YRuAl in Pnma by r2SCAN meta-GGA -> average Bader volume per Y atom 15.2 Å3, average Bader volume per Ru atom 30.9 Å3, average Bader volume per Al atom 10.6 Å3
SrRh2P2 in I4/mmm, No. 139 by r2SCAN meta-GGA -> average Bader volume per Sr atom 18.7 Å3, average Bader volume per Rh atom 16.9 Å3, average Bader volume per P atom 19.9 Å3